We ran r2SCAN on Ag5PaS5 (space group C2/m, #12) and found that its formation energy relative to the convex hull is 20 meV/atom, its energy of cohesion is 3.86 eV per atom, its theoretical density is 6.87 g cm⁻³ and its SOC-corrected formation energy is -0.636 eV per atom.
When ordered Sr0.75Ca0.25O (space group Pm-3m, #221) is calculated with r2SCAN, the formation energy relative to the convex hull is 37 meV/atom, the energy of cohesion is 5.35 eV per atom and the theoretical density is 4.64 g cm⁻³.
We ran r2SCAN on BaO8S2Sn (space group P-3, #147) and found that its formation energy relative to the convex hull is 91 meV/atom, its energy of cohesion is 4.72 eV per atom, its theoretical density is 3.92 g cm⁻³ and its SOC-corrected formation energy is -1.887 eV per atom.
When Rb4MgCl6 (space group R-3c) is calculated with r2SCAN+rVV10, the formation energy relative to the convex hull is 0.0 meV/atom, the energy of cohesion is 3.48 eV per atom and the theoretical density is 2.89 g cm⁻³.
When Cl8Cu2RbSn (space group P-1, #2) is calculated with r2SCAN+rVV10, the formation energy relative to the convex hull is 35 meV/atom, the energy of cohesion is 3.13 eV per atom, the theoretical density is 3.24 g cm⁻³ and the SOC-corrected formation energy is -1.211 eV per atom.
We ran r2SCAN+rVV10 on C20H22Br2I2N8O4S2 (space group P-1, #2) and found that its formation energy relative to the convex hull is 239 meV/atom, its energy of cohesion is 4.65 eV per atom, its theoretical density is 2.22 g cm⁻³ and its SOC-corrected formation energy is -0.191 eV per atom.
When Cs2H3O8PSe (space group P2_1/c, #14) is calculated with r2SCAN, the formation energy relative to the convex hull is 0.0 meV/atom, the energy of cohesion is 4.08 eV per atom and the theoretical density is 3.42 g cm⁻³.
We ran r2SCAN on Bi2CaO6Ru (space group C2, #5) and found that its formation energy relative to the convex hull is 70 meV/atom, its energy of cohesion is 4.61 eV per atom, its theoretical density is 7.78 g cm⁻³ and its SOC-corrected formation energy is -1.529 eV per atom.
We ran r2SCAN on PaS3Sr (space group Pnma, #62) and found that its formation energy relative to the convex hull is 16 meV/atom, its energy of cohesion is 5.55 eV per atom and its theoretical density is 5.53 g cm⁻³.
We ran r2SCAN+rVV10 on Pb3Te6ThTl2 (space group C2/m, #12) and found that its formation energy relative to the convex hull is 13 meV/atom, its energy of cohesion is 3.64 eV per atom, its theoretical density is 7.94 g cm⁻³ and its SOC-corrected formation energy is -0.627 eV per atom.
We ran r2SCAN+U+rVV10 on TlHgMnCl5 (space group C2/c) and found that its formation energy relative to the convex hull is 67 meV/atom, its theoretical density is 4.75 g cm⁻³ and its SOC-corrected formation energy is -1.119 eV per atom.
When S6Sr3U (space group R-3c, #167) is calculated with r2SCAN+rVV10, the formation energy relative to the convex hull is 44 meV/atom, the energy of cohesion is 5.04 eV per atom, the theoretical density is 4.27 g cm⁻³ and the SOC-corrected formation energy is -2.026 eV per atom.
When I5LiRbY (space group C2/c, #15) is calculated with r2SCAN+rVV10, the formation energy relative to the convex hull is 38 meV/atom, the energy of cohesion is 3.31 eV per atom, the theoretical density is 4.02 g cm⁻³ and the SOC-corrected formation energy is -1.539 eV per atom.
We ran r2SCAN+rVV10 on K2CdI2F2 (space group I4/mmm) and found that its formation energy relative to the convex hull is 4 meV/atom, its energy of cohesion is 3.17 eV per atom, its theoretical density is 4.39 g cm⁻³ and its SOC-corrected formation energy is -2.039 eV per atom.
When Li2PbPd2Sc2Sn (space group P-4m2, #115) is calculated with r2SCAN, the formation energy relative to the convex hull is 0.0 meV/atom, the energy of cohesion is 3.94 eV per atom, the theoretical density is 7.62 g cm⁻³ and the SOC-corrected formation energy is -0.748 eV per atom.
We ran r2SCAN+U on Co2F5 (space group Cc) and found that its formation energy relative to the convex hull is 65 meV/atom and its theoretical density is 4.33 g cm⁻³.